Calculated properties

DFT-PBEsol run on Nd2Ni2Ga [Immm] finished: unit cell volume = 184.6 Å³, number of formula units Z = 2
DFT-PBEsol run on AuAgIn [R3m] finished: unit-cell volume (hexagonal axes) = 168.4 Å³, number of formula units Z = 3
DFT (r2SCAN) run on ScAs5O14 [P2_1] finished: unit cell volume (40 atoms) = 566.8 Å³, volume per atom = 14.17 Å³
DFT (r2SCAN) run on Mo3Mn3C [Fd-3m] finished: conventional cell volume = 1449 Å³, number of formula units Z = 16, volume per atom = 12.94 Å³
DFT (r2SCAN) run on TiAl2Si [I4/mmm] finished: volume of the conventional unit cell (8 atoms) = 118.6 Å³, volume per atom = 14.82 Å³
PET-OMAD-S (machine-learned potential) run on AlIn7P3As2Sb3 [Pm] finished: conventional cell volume = 458.4 Å³, number of formula units Z = 1
DFT (r2SCAN) run on RaPdF6 [R-3m] finished: volume of the conventional unit cell (hexagonal axes, 24 atoms) = 366.9 Å³
GFN1-xTB (tight binding) run on Ga5AlAs6 [C222] finished: volume of the unit cell (Z = 2) = 567.5 Å³, volume per atom = 23.65 Å³
PET-OMat-S (machine-learned potential) run on AgZr3C2 [P63/mmc] finished: volume of the conventional unit cell (Z = 2) = 191.7 Å³
DFT (r2SCAN) run on BaScO3 [Pm-3m] finished: volume of the unit cell = 72.90 Å³, number of formula units Z = 1
r2SCAN+U run on Rb4MnF6 [P4/mmm] finished: unit cell volume = 433.8 Å³, number of formula units Z = 2
DFT-PBEsol run on Hf5Ti3C8 [C2/m] finished: unit cell volume (32 atoms) = 388.4 Å³
rVV10 run on PtAuSn4 [P4/mmm] finished: cell volume = 154.1 Å³, number of formula units Z = 1
DFT (r2SCAN) run on SrPtGa [P-6m2] finished: unit cell volume = 72.98 Å³, number of atoms in the cell = 3, volume per atom = 24.33 Å³
r2SCAN+rVV10 run on CsCrCl3 [P21/c] finished: conventional cell volume = 562.8 Å³, number of atoms in the cell = 20
rVV10 run on CoTiO3 (cobalt(II) titanate) [R-3] finished: unit cell volume (hexagonal axes, 30 atoms) = 314.7 Å³
EAM (force field) run on β-cobalt finished: cell volume = 45.23 Å³, number of atoms in the cell = 4, volume per atom = 11.31 Å³
DFT (r2SCAN) run on BaEuSiO4 [Pnma] finished: unit cell volume (Z = 4) = 411.0 Å³, volume per atom = 14.68 Å³
DFT (r2SCAN) run on Li3MnCr2S6 [C2/m] finished: cell volume (Z = 2) = 385.7 Å³
optB88-vdW run on alpha-manganese orthosilicate finished: unit cell volume = 325.1 Å³, number of formula units Z = 4
DFT-PBE run on Mg2Cd2Zn3S7 [R3m] finished: cell volume V (hexagonal axes, 42 atoms) = 951.8 Å³
DFT-PBEsol run on Fe2Pt3Ni4 [C2/m] finished: cell volume V = 221.5 Å³, number of atoms in the cell = 18
DFT (r2SCAN) run on Fe5CoAl3Si3 [Imm2] finished: unit cell volume = 255.6 Å³, number of formula units Z = 2
DFT-PBE run on Li2SO4·H2O [P21] finished: volume of the unit cell (Z = 2) = 216.2 Å³
DFT-PBE run on Si3As4 [P-43m] finished: unit-cell volume (7 atoms) = 154.7 Å³, volume per atom = 22.11 Å³
DFT (r2SCAN) run on ZrSi2O6 [P-31m] finished: volume of the conventional unit cell = 84.86 Å³, number of atoms in the cell = 9
PBEsol+U run on HfZr2TiO8 [I-42m] finished: cell volume = 261.7 Å³, number of formula units Z = 2, volume per atom = 10.90 Å³
PET-MAD-S 1.6+D3(BJ) (machine-learned potential) run on 2H-WSe2 [P63/mmc] finished: unit-cell volume (6 atoms) = 124.9 Å³
r2SCAN+U run on NaMn2FeO6 [P6_3/mcm] finished: cell volume (20 atoms) = 251.2 Å³
DFT (r2SCAN) run on CaZrB4 [P6/mmm] finished: unit cell volume (6 atoms) = 67.32 Å³
MACE-MPA-0 (machine-learned potential) run on MgO (magnesium oxide) finished: unit-cell volume (8 atoms) = 77.12 Å³
DFT (LDA) run on CdI2-type tin diselenide finished: volume of the unit cell (3 atoms) = 74.06 Å³